Computed values

[DFT-PBE] MnZnGe [P21/m]: total spin moment = 0.00 μB per formula unit